{"formula": "LaInAl₂O₆", "sg": "R32", "xc": "r2SCAN meta-GGA", "unit cell volume (hexagonal axes, Z = 3) [Å³]": 314.4, "volume per atom [Å³]": 10.48}